First-principles data

[r2SCAN] tetragonal PtPd₁₅Ni₄ (#123): distance to the convex hull = 38 meV/atom, crystal binding energy relative to isolated atoms = 4.28 eV per atom, ρ = 11.76 g/cm^3, DFT+SOC formation energy = 0.010 eV per atom
[r2SCAN] Sm2HfS5 (Pnma) (remark: 4f levels left out): distance to the convex hull = 0.0 meV/atom, ρ = 6.35 g/cm^3, DFT+SOC formation energy = -2.190 eV per atom; vs observed: density 6.45 g/cm³ (orthorhombic)